Computed values

a hydrogen-like model (on r²SCAN+rVV10's band mass) run on Sr2AuP in P21/m, Ca on Au's site (remark: a hydrogen-like estimate) finished: donor ionization energy = 0.01 eV